| Formula | Symmetry | Case | Method | Result |
|---|---|---|---|---|
| Al2IrLi | Fm-3m | - | r2SCAN | orbital-resolved DOS at E_F for Ir 5d (eV⁻¹ per Ir atom) 0.47; orbital-resolved DOS at E_F for Al 3p (eV⁻¹ per Al atom) 0.40 |
| Al4CuIrSr2 | Amm2 | recoil-free γ-ray resonance absorption by iridium-193 | r2SCAN | Ir isomer shift relative to Ir metal 1.03 mm/s |